Task: estimate the DFT (r2SCAN) result for orthorhombic YSc₅Pt₆ (Cmmm).
Answer: Y 4d PDOS at EF (states/eV/Y atom) 0.49, Sc 3d PDOS at EF (states/eV/Sc atom) 0.54 and Pt 5d PDOS at EF (states/eV/Pt atom) 0.23

Task: estimate the DFT (r2SCAN) result for CuGaAl4 (I41/amd).
Answer: interband part of Im ε(ω) at a photon energy of 0.5 eV 23, interband part of Im ε(ω) at a photon energy of 0.75 eV 29, interband part of Im ε(ω) at a photon energy of 1 eV 12, interband part of Im ε(ω) at a photon energy of 1.25 eV 15, interband part of Im ε(ω) at a photon energy of 1.5 eV 20 and interband part of Im ε(ω) at a photon energy of 2 eV 22

Q: What does r2SCAN+rVV10 give for glassy La₀.₅₉Al₀.₃₁Hf₀.₁O₁.₅₅ (remark: a learned potential made the glass; this method failed its lab check; its conductivities tend to be low)?
A: The thermal conductivity at 100 K from Allen-Feldman theory is 0.390 W m-1 K-1, the thermal conductivity at 150 K from Allen-Feldman theory is 0.523 W m-1 K-1, the thermal conductivity at 200 K from Allen-Feldman theory is 0.614 W m-1 K-1, the thermal conductivity at 250 K from Allen-Feldman theory is 0.677 W m-1 K-1, the thermal conductivity at 400 K from Allen-Feldman theory is 0.771 W m-1 K-1 and the thermal conductivity at 500 K from Allen-Feldman theory is 0.800 W m-1 K-1.

Q: What does DFT (r2SCAN) give for monoclinic NaNiMnTe₃ (P2₁/m)?
A: The mean atomic volume is 26 Å3/atom.

Task: estimate the r2SCAN+U result for a (001) slab of DyFeO₃ orthoferrite (top layer 2 O, then O) (remark: 4f levels left out).
Answer: scalar surface stress ½ Tr f (positive if tensile) 2.2 N/m

Task: estimate the r2SCAN+rVV10 result for WS₂(0001) [P6₃/mmc] with a PbSe(111) [Fm3̄m] overlayer.
Answer: interface separation energy 0.262 J/m^2, shortest film–substrate distance 3.26 Å and interface dipole potential -0.436 eV

Q: What does PET-OMat-S (machine-learned potential) give for monoclinic Ba₃Sr₃P₃ICl₂ (Cm) (-2.4% equibiaxial strain in (001))?
A: The mean atomic volume is 34 Å3/atom.

Q: What does DFT (PBEsol) give for tetragonal PrRu₂P₂ (I4/mmm)?
A: The total magnetic moment per atom is 0.4 μB per atom.

Task: estimate the DFT (PBEsol) result for orthorhombic CoPtNiSi₃ (Pmm2) (-1% equibiaxial strain in (100)).
Answer: DOS within ~0.2 eV of EF 0.551 states/eV per atom, strain energy per atom 0.819 meV atom⁻¹ and average in-plane stress (tensile positive) -0.944 GPa

Q: What does r2SCAN+DMFT at 600 K with a fixed double counting give for rhombohedral Th₂Fe₁₇ (R3̄m)?
A: The proportion of states on the magnetic ions at the poorer edge of the DMFT band gap, defined as 0 if the gap is absent or set by a broad band is 0.00 % and the site-averaged persistent magnetic moment μ_Fe in DMFT is 1.25 μB.

Task: estimate the DFT (r2SCAN) result for tetragonal Y₅Zn₂Te (I4/mcm).
Answer: Te 5p PDOS per atom integrated over occupied states 4.5 and mean energy of the filled tellurium 5p states measured from the Fermi level -4.53 eV

Task: estimate the DFT (r2SCAN) result for tetragonal Nb₅Bi₄ (I4/m).
Answer: Nb 4d PDOS per atom integrated over occupied states 4.3, mean energy of the filled niobium 4d states measured from the Fermi level -1.94 eV, Bi 6s PDOS per atom integrated over occupied states 1.7, mean energy of the filled bismuth 6s states measured from the Fermi level -11.30 eV, Bi 6p PDOS per atom integrated over occupied states 3.3 and mean energy of the filled bismuth 6p states measured from the Fermi level -3.10 eV

Q: What does DD-r2SCANH give for Ca6GeO8 (Fm-3m) (on the lattice of Sr6GeO8)?
A: The calculated direct band gap is 4.687 eV.

Q: What does r2SCAN+rVV10 give for monoclinic Cs₂KSbCl₆ (P2₁/c)?
A: The K quadrupolar coupling magnitude is 0.396 MHz, the highest-frequency K NQR line is 0.200 MHz, the EFG Vzz (Sb) is -0.33 ×10²¹ V/m², the asymmetry parameter of the electric field gradient at Sb is 0.82, the Sb quadrupolar coupling magnitude is 4.38 MHz and the highest-frequency Sb NQR line is 1.19 MHz.

Q: What does r2SCAN+U give for rhombohedral MnHfF₆ (R3̄) (300 K)?
A: The phonon thermal conductivity (κph) is 1.7 W m-1 K-1, the isotope-pure lattice thermal conductivity (LTC) is 1.7 W m-1 K-1, the lattice thermal conductivity at a crystallite size of 100 nm is 1.6 W m-1 K-1, the thermal diffusivity α (lattice only) is 0.79 mm²/s, the volumetric heat capacity at constant volume is 2.19 MJ/(m³ K) and the Cv-weighted anharmonic phonon linewidth as % of frequency is 6.8.

Q: What does HSE06 + spin-orbit coupling give for PtSeS (P3m1)?
A: The undoped Seebeck coefficient α at 300 K (scattering rate ∝ DOS) is -113 μV/K, the undoped Seebeck coefficient α at 600 K (scattering rate ∝ DOS) is 81 μV/K and the undoped Seebeck coefficient α at 900 K (scattering rate ∝ DOS) is 115 μV/K.

Q: What does hybrid DFT (HSE06) give for the (Si_Sc + N_O) complex in cubic scandia?
A: The pair binding energy for EF at midgap (positive if bound) is 0.76 eV, the pair binding energy for EF at the CBM (positive if bound) is 0.49 eV and the pair binding energy for neutral defects (positive if bound) is 3.93 eV.

Q: What does DFT (r2SCAN) give for orthorhombic Ca₂Ag₃F₇ (Cmc2₁)?
A: The effective mass of electrons is 0.71 mₑ.

Task: estimate the r2SCAN+rVV10 result for monoclinic zinc hydrazinecarboxylate (ZnC₂O₄N₄H₆) (Pc).
Answer: rms displacement of H along the a axis at 298 K 0.189 Å, rms displacement of H along the b axis at 298 K 0.183 Å and root-mean-square displacement of hydrogen along the c axis at 298 K 0.185 Å

Task: estimate the DFT (r2SCAN) result for monoclinic Ta₂O₃(SeO₃)₂ (P2₁/c).
Answer: energy above the convex hull 0.0 meV atom⁻¹, E_coh per atom 5.62 eV atom⁻¹, ρ_calc 5.85 g/cm3 and formation energy per atom including spin-orbit coupling -2.031 eV atom⁻¹

Task: estimate the r2SCAN+rVV10 result for the (110) surface of half-Heusler LiGaSn (F-43m).
Answer: work function φ 4.2 eV

Q: What does DFT (r2SCAN) give for V2GaC (P63/mmc) (at 600 K)?
A: The percentage ratio of third-order to harmonic forces under classical thermal sampling is 18, the four-phonon scattering as a percentage of all scattering of heat-carrying phonons is 11 and the coherences' conductivity κC as a percentage of total lattice thermal conductivity is 1.

Q: What does r2SCAN+rVV10 with HSE06 band edges give for interstitial H in Hf2TeS6 (C2/m)?
A: The (-1/+1) defect level above the top of the valence band is 1.30 eV and the (-1/+1) defect level below the bottom of the conduction band is 0.45 eV.

Q: What does TASK give for tetragonal SrIr₂Si₂ (I4/mmm) (uniaxially strained by +3% along [100])?
A: The DOS within ~0.2 eV of EF is 0.223 states/eV per atom.